PBEsol+DMFT gives La2Ni4CoSi3 [P-4m2] (+3.6% shear strain between [100] and [001]) a long-time d-shell moment in the paramagnet (maximum over sites) of 1.444 μ_B and a max. instantaneous d moment of 1.798 μ_B.
r²SCAN+U+rVV10 predicts that RbTlNiBr6 [P312] has an absolute difference between majority- and minority-spin VBM energies of 0.13 eV and an E_CBM(opposite spin) − E_CBM of 0.04 eV.
r2SCAN meta-GGA predicts that Y8Te [P-62m] has a (ρλ)_max (worst transport axis) of 73.3 ×10⁻¹⁶ Ω m².
r2SCAN meta-GGA gives BaZnO2 (barium zincate) [Pnma] a 1D u_rms(Ba) at 0 K of 0.037 Å, a 1D u_rms(Zn) at 0 K of 0.045 Å and a 1D u_rms(O) at 0 K of 0.060 Å.
r2SCAN meta-GGA gives Ta3WMn2 [P4/mmm] a mean interband ε″ (800–2500 nm) of 30.
r2SCAN meta-GGA predicts that RhZn2Al [I-4m2] has a reflectivity at 450 nm of 45 %, a reflectivity at 550 nm of 42 %, a reflectivity at 633 nm of 46 % and a reflectivity at 650 nm of 47 %.
r2SCAN meta-GGA predicts that the (0001) facet of BiNiTeO6 [P-31c] (a half layer of Bi termination above 3 O, from the bulk band edges) has a surface ionisation energy of 4.94 eV.
r²SCAN+rVV10 gives P-62m TaN(11-20) on P21/c ZrO2(110) a minimum atom–atom distance between film and substrate of 1.84 Å.
r2SCAN meta-GGA predicts that the B–C complex (B_Si–C_Si) in zinc blende Si0.5Ge0.5 [F-43m] (an ordered alloy) (remark: B_Si–C_Si(-1) can rearrange into a lower defect) has a minimum computed energy of the pair at 5.55 Å relative to the pair at its shortest separation (total charge -1) of -0.09 eV.
HSE06 hybrid DFT gives NiRuF5 [C2/c] a calculated Eg (direct) of 2.57 eV.
r2SCAN meta-GGA predicts that SmRu2CP [Cmcm] has an ε2^inter(3 eV) of 16 and an ε2^inter(5 eV) of 9.2.
r2SCAN meta-GGA predicts that Sc2CuAl3 [P63/mmc] has an average volume per atom of 17.0 Å³ per atom.